Computed values

Crystal; Symmetry; Case; Functional; Remark; Lattice thermal conductivity in its best direction at 300 K by the Boltzmann equation in r2SCAN+U [W/(m K)]; Mean lattice thermal conductivity with one isotope of each element at 300 K by the Boltzmann equation in r2SCAN+U [W/(m K)]; Lattice thermal conductivity along a at 300 K by the Boltzmann equation in r2SCAN+U [W/(m K)]; Lattice thermal conductivity along b at 300 K by the Boltzmann equation in r2SCAN+U [W/(m K)]; Lattice thermal conductivity along c at 300 K by the Boltzmann equation in r2SCAN+U [W/(m K)]
Cu3WO6; Pa-3, #205; temperature: 300; r²SCAN+U; without scattering by spins; 1.48; 1.48; 1.48; 1.48; 1.48